Calculated properties

Task: estimate the r²SCAN+rVV10 result for AlCl2F [Immm].
Answer: a-axis electron effective mass 0.54 mₑ, electron effective mass along b 0.92 mₑ and electron effective mass along the c axis 1.1 mₑ